Calculated properties

compound	symmetry	method	result
SnCsBr<sub>2</sub>Cl	Pnma, no. 62	r2SCAN+rVV10	unit cell volume 689.2 Å³; number of formula units Z 4
YCo3Zn2	P6/mmm	r²SCAN	unit cell volume (Z = 1) 88.20 Å³
MoPbSe<sub>3</sub>	Pma2, no. 28	r2SCAN+rVV10	unit cell volume 483.0 Å³; number of atoms in the cell 20
TaMoC	P4/nmm	revTPSS	unit cell volume (Z = 2) 76.26 Å³
PbZnSeTe	R3m	MACE-MPA-0 (machine-learned potential)	unit cell volume (hexagonal axes, Z = 3) 413.8 Å³; volume per atom 34.48 Å³
Ti<sub>5</sub>Co<sub>6</sub>Ta	Cmmm, no. 65	r²SCAN	unit cell volume (24 atoms) 324.5 Å³
Sn<sub>3</sub>SeTe<sub>2</sub>	P-3m1, no. 164	MS2	unit cell volume 176.1 Å³; number of atoms in the cell 6
Al<sub>3</sub>B<sub>3</sub>N<sub>5</sub>As	Cm, no. 8	GGA-PBEsol	unit cell volume (24 atoms) 251.4 Å³
TaZr<sub>2</sub>C<sub>3</sub>	P-3m1, no. 164	r²SCAN	unit cell volume 73.98 Å³; number of atoms in the cell 6; volume per atom 12.33 Å³
Ta<sub>3</sub>Se<sub>4</sub>	R-3, no. 148	r2SCAN+rVV10	unit cell volume (hexagonal axes, Z = 6) 959.3 Å³
V<sub>16</sub>SnTi<sub>7</sub>O<sub>32</sub>	I-42m, no. 121	r2SCAN+U	unit cell volume (Z = 2) 1250 Å³; volume per atom 11.16 Å³
C15 Co<sub>2</sub>Hf	Fd-3m, no. 227	OFR2	unit cell volume 316.8 Å³; number of atoms in the cell 24
SnGeO<sub>4</sub>	Cmmm, no. 65	PET-MAD-S 1.6 (machine-learned potential)	unit cell volume 128.2 Å³; number of formula units Z 2
Al<sub>3</sub>N<sub>2</sub>Sb	Immm, no. 71	GGA-PBEsol	unit cell volume (Z = 2) 172.2 Å³
SnSi<sub>5</sub>Ge<sub>5</sub>C	Pm, no. 6	GGA-PBEsol	unit cell volume 242.4 Å³; number of formula units Z 1; volume per atom 20.20 Å³
ReTc3	P63/mmc	r²SCAN	unit cell volume (Z = 2) 114.6 Å³; volume per atom 14.33 Å³
ZrTiO4	P21/m	PET-OMat-S (machine-learned potential)	unit cell volume 144.3 Å³; number of atoms in the cell 12; volume per atom 12.03 Å³
B2 MgAu	Pm-3m	r2SCAN+rVV10	unit cell volume 34.52 Å³; number of formula units Z 1
Sc<sub>2</sub>NiLi<sub>2</sub>S<sub>5</sub>	R-3m, no. 166	r²SCAN	unit cell volume (hexagonal axes, 30 atoms) 516.6 Å³
Na<sub>3</sub>AsSe<sub>3</sub>	P2<sub>1</sub>3, no. 198	PET-MAD-S 1.6 (machine-learned potential)	unit cell volume 704.8 Å³; number of formula units Z 4
Zn2Sn2PBiSb2	C2	GGA-PBEsol	unit cell volume 467.8 Å³; number of formula units Z 2
Sc5Sn4O8F7	C2/m	r2SCAN+rVV10	unit cell volume 782.4 Å³; number of atoms in the cell 48; volume per atom 16.30 Å³
Pb2SbVO6	Pmm2	MACE-MPA-0 (machine-learned potential)	unit cell volume (Z = 1) 156.0 Å³
GaAlTa<sub>8</sub>Ge<sub>2</sub>	P422, no. 89	AM05	unit cell volume 198.3 Å³; number of formula units Z 1